Crystal & Space group & Functional & Result \\
\hline
ScCdSe2 & R-3m & HSE06 & lowest optical phonon at the zone centre (negative if imaginary) 50.82 cm⁻¹ \\
CoRuHfSi & F-43m & HSE06 & lowest optical phonon at the zone centre (negative if imaginary) 199.6 cm⁻¹ \\
AgIrCu2 & Pmmm & PBEsol & lowest optical phonon at the zone centre (negative if imaginary) 88.59 cm⁻¹; electron-phonon coupling constant λ 0.463; electrons' mean free path at 300 K 5.346 nm \\
PtNiSb4 & P2/m & MACE-MPA-0 (machine-learned potential) & lowest optical phonon at the zone centre (negative if imaginary) 77.85 cm⁻¹ \\